r²SCAN with spin–orbit coupling predicts that p-type transport in Janus SnSeS (space group P3m1, no. 156) (remark: The undoped crystal's own electrons and holes change the coefficient by 10 μV/K or more up to 10¹⁸ per cm³ at 900 K, and the second set's often at heavier doping and lower temperature too. Those values hang on the gap, and on giving electrons and holes the same relaxation time. r2SCAN usually makes a gap too narrow. HSE06 gives these bands a gap of 1.48 eV) has a peak thermoelectric power factor per relaxation time at 300 K of 15 ×10¹⁰ W/(m K² s), a peak thermoelectric power factor per relaxation time at 600 K of 39 ×10¹⁰ W/(m K² s) and a peak thermoelectric power factor per relaxation time at 900 K of 68 ×10¹⁰ W/(m K² s).
r²SCAN with spin–orbit coupling gives electrons in Mg2TeS (space group I-42d) a maximum S²σ/τ at 300 K for abs(S) ≥ 100 μV/K of 8.7 ×10¹⁰ W/(m K² s).
r²SCAN with spin–orbit coupling predicts that n-type conduction in orthorhombic LiLaGe2 (space group Pnma, no. 62) (remark: The undoped crystal's own electrons and holes change the coefficient by 10 μV/K or more up to 10²¹ per cm³ at 300 K, up to 10²¹ at 600 K and up to 10²¹ at 900 K, and the second set's often at heavier doping and lower temperature too. Those values, of which some even have their sign reversed, hang on the overlap, and on giving electrons and holes the same relaxation time. r2SCAN can close a real gap. HSE06 gives these bands no gap) has a peak thermoelectric power factor per relaxation time at 600 K of 0.46 ×10¹⁰ W/(m K² s) and a peak thermoelectric power factor per relaxation time at 900 K of 2.4 ×10¹⁰ W/(m K² s).
r²SCAN with spin–orbit coupling predicts that n-type conduction in pyroxene CaZnGe2O6 has a peak thermoelectric power factor per relaxation time at 300 K of 2.5 ×10¹⁰ W/(m K² s), a peak thermoelectric power factor per relaxation time at 600 K of 6.8 ×10¹⁰ W/(m K² s) and a peak thermoelectric power factor per relaxation time at 900 K of 12 ×10¹⁰ W/(m K² s).
r²SCAN with spin–orbit coupling gives p-type transport in triclinic Ag9GaS6 (space group P1, no. 1) (remark: The undoped crystal's own electrons and holes change the coefficient by 10 μV/K or more up to 10¹⁹ per cm³ at 600 K and up to 10²⁰ at 900 K, and the second set's often at heavier doping and lower temperature too. Those values, of which some even have their sign reversed, hang on the gap, and on giving electrons and holes the same relaxation time. r2SCAN usually makes a gap too narrow. HSE06 gives these bands a gap of 0.89 eV) a maximum S²σ/τ at 300 K for abs(S) ≥ 100 μV/K of 7.8 ×10¹⁰ W/(m K² s).
r²SCAN with spin–orbit coupling predicts that electrons in Cd2Sn2Sb3P (space group C2) (remark: The undoped crystal's own electrons and holes change the coefficient by 10 μV/K or more up to 10¹⁸ per cm³ at 600 K and up to 10¹⁹ at 900 K, and the second set's often at heavier doping and lower temperature too. Those values hang on the gap, and on giving electrons and holes the same relaxation time. r2SCAN usually makes a gap too narrow. HSE06 gives these bands a gap of 0.26 eV) has a peak thermoelectric power factor per relaxation time at 300 K of 3.3 ×10¹⁰ W/(m K² s), a peak thermoelectric power factor per relaxation time at 600 K of 15 ×10¹⁰ W/(m K² s) and a peak thermoelectric power factor per relaxation time at 900 K of 35 ×10¹⁰ W/(m K² s).
HSE06 with spin–orbit coupling predicts that p-type transport in monoclinic NaSr2IO6 (space group P21/c, no. 14) (remark: The holes are so heavy that they may hop rather than move in bands, which the calculation assumes) has a peak thermoelectric power factor per relaxation time at 600 K of 9.9 ×10¹⁰ W/(m K² s) and a peak thermoelectric power factor per relaxation time at 900 K of 9.9 ×10¹⁰ W/(m K² s).
r²SCAN with spin–orbit coupling predicts that electrons in La2Ag2O2TeSe (space group P4mm) has a maximum S²σ/τ at 600 K for abs(S) ≥ 100 μV/K of 5.5 ×10¹⁰ W/(m K² s) and a maximum S²σ/τ at 900 K for abs(S) ≥ 100 μV/K of 9.7 ×10¹⁰ W/(m K² s).
r²SCAN+U with spin–orbit coupling gives p-type transport in rhombohedral MgNiF6 (space group R-3, no. 148) (remark: The holes are so heavy that they may hop rather than move in bands, which the calculation assumes) a peak thermoelectric power factor per relaxation time at 300 K of 23 ×10¹⁰ W/(m K² s), a peak thermoelectric power factor per relaxation time at 600 K of 24 ×10¹⁰ W/(m K² s) and a peak thermoelectric power factor per relaxation time at 900 K of 23 ×10¹⁰ W/(m K² s).
r²SCAN with spin–orbit coupling predicts that p-type transport in rhombohedral Bi3O3S (space group R-3, no. 148) (remark: The undoped crystal's own electrons and holes change the coefficient by 10 μV/K or more up to 10²¹ per cm³ at 300 K, up to 10²¹ at 600 K and up to 10²¹ at 900 K, and the second set's often at heavier doping and lower temperature too. Those values hang on the overlap, and on giving electrons and holes the same relaxation time. r2SCAN can close a real gap. HSE06 gives these bands no gap) has a peak thermoelectric power factor per relaxation time at 300 K of 1.2 ×10¹⁰ W/(m K² s), a peak thermoelectric power factor per relaxation time at 600 K of 1.1 ×10¹⁰ W/(m K² s) and a peak thermoelectric power factor per relaxation time at 900 K of 0.48 ×10¹⁰ W/(m K² s).
r²SCAN with spin–orbit coupling predicts that p-type transport in cubic HfOSe (space group P213, no. 198) has a peak thermoelectric power factor per relaxation time at 300 K of 6.4 ×10¹⁰ W/(m K² s), a peak thermoelectric power factor per relaxation time at 600 K of 17 ×10¹⁰ W/(m K² s) and a peak thermoelectric power factor per relaxation time at 900 K of 28 ×10¹⁰ W/(m K² s).
HSE06 with spin–orbit coupling gives p-type transport in tetragonal ScNbSi2O8 (space group I-4m2, no. 119) a maximum S²σ/τ at 300 K for abs(S) ≥ 100 μV/K of 9.0 ×10¹⁰ W/(m K² s).